We ran LDA on α-quartz GeO2 (P3221) and found that its unit-cell volume is 116.2 Å³ and its number of formula units Z is 3. We ran SOGGA on Ba$_{2}$AgCu$_{2}$ (No. 166) and found that its volume of the unit cell (hexagonal axes) is 475.4 Å³ and its number of atoms in the cell is 15. When CdHTeF (No. 173) is calculated with r2SCAN, the conventional cell volume (72 atoms) is 1732 Å³. When RuCuIn (No. 129) is calculated with MS-B86bl, the unit cell volume (6 atoms) is 90.31 Å³. When CsCl-type InY is calculated with r2SCAN (remark: doubtful), the volume of the conventional unit cell is 52.90 Å³ and the number of atoms in the cell is 2. When boron monohydride (BH) (No. 69) is calculated with r2SCAN, the volume of the unit cell (16 atoms) is 115.2 Å³ and the volume per atom is 7.200 Å³. When Sc4ZrC4 (I4/m) is calculated with PBEsol, the cell volume V is 252.1 Å³, the number of atoms in the cell is 18 and the volume per atom is 14.00 Å³. We ran PBE on NbMoN2 (P-3m1) and found that its unit-cell volume is 42.35 Å³ and its number of atoms in the cell is 4. We ran r2SCAN on V4C3 (R-3m) and found that its cell volume V (hexagonal axes) is 204.1 Å³ and its number of formula units Z is 3. When Tm6TeO12 (R-3) is calculated with r2SCAN, the unit cell volume (hexagonal axes, Z = 3) is 733.6 Å³. When TaIr$_{3}$Al$_{2}$ (No. 123) is calculated with r2SCAN+D3(BJ)-ATM, the unit-cell volume (Z = 1) is 84.60 Å³. When Mn7PtPd6 (P4/mmm) is calculated with PBEsol, the conventional cell volume is 201.6 Å³ and the number of formula units Z is 1. We ran WC on SrRhSi6 (P4/mmm) and found that its volume of the conventional unit cell is 137.1 Å³, its number of atoms in the cell is 8 and its volume per atom is 17.14 Å³. We ran optB86b-vdW on cobalt (Co) (No. 225) and found that its volume of the unit cell is 42.38 Å³ and its number of atoms in the cell is 4. We ran r2SCAN on MoPdSi (No. 62) and found that its volume of the conventional unit cell (Z = 4) is 170.9 Å³. We ran r2SCAN on Hf$_{2}$Pt$_{3}$Si$_{4}$ (No. 164) and found that its unit cell volume (9 atoms) is 161.8 Å³.